Computed values

## wurtzite ZnO, neutral O vacancy, q=0
RPA+ on r2SCAN's orbitals results
remark: this method missed its lab check
formation energy relative to ½ O2(g): 4.41 eV